First-principles data

LaHgS2 (space group Pmma, no. 51) | MACE-MPA-0 (machine-learned potential) | lowest optical phonon frequency at Γ (imaginary shown as negative): -114.3 1/cm
As4Se3 (space group R-3m, no. 166), at 1.5 GPa | r2SCAN+D3(BJ) | lowest optical phonon frequency at Γ (imaginary shown as negative): 31.04 1/cm
AuYTe2 (space group R3m, no. 160), in the unit cell of AgYTe2 | HSE06+D3(BJ) | lowest optical phonon frequency at Γ (imaginary shown as negative): 13.67 1/cm
HfTiMnPd (space group P4mm, no. 99) | MACE-MPA-0 (machine-learned potential) | lowest optical phonon frequency at Γ (imaginary shown as negative): 79.45 1/cm